Task: estimate the PET-OMat-S (machine-learned potential) result for Ca2Cu2Ga (C2/m).
Answer: cell volume (10 atoms) 209.7 Å³